r²SCAN+rVV10 gives MnCrS4 (C2/m, #12) a net moment μ_net of the free-standing layer of 5.15 μB per formula unit, a layer thickness d (between outermost atomic centres) of 2.74 Å, a centre-to-centre layer separation in the crystal of 5.33 Å and a minimum interatomic separation between neighbouring layers of 3.31 Å. r²SCAN+rVV10 predicts that CCPSe (C2, #5) has a net moment μ_net of the free-standing layer of 3 μB per formula unit, a layer thickness d (between outermost atomic centres) of 3.26 Å, a lattice strain on going from bulk to free-standing monolayer of 0.0 %, a centre-to-centre layer separation in the crystal of 6.65 Å and a minimum interatomic separation between neighbouring layers of 3.90 Å. r²SCAN+rVV10 gives cobalt diperchlorate (R-3, #148) a net moment μ_net of the free-standing layer of 3 μB per formula unit, a layer thickness d (between outermost atomic centres) of 6.30 Å, a lattice strain on going from bulk to free-standing monolayer of -0.7 %, a centre-to-centre layer separation in the crystal of 6.96 Å and a minimum interatomic separation between neighbouring layers of 2.85 Å. r²SCAN+rVV10 gives Cu2VSe4 (P-42m) a net moment μ_net of the free-standing layer of 0.82 μB per formula unit, a layer thickness d (between outermost atomic centres) of 2.73 Å, a lattice strain on going from bulk to free-standing monolayer of 0.0 %, a centre-to-centre layer separation in the crystal of 5.31 Å and a minimum interatomic separation between neighbouring layers of 3.68 Å.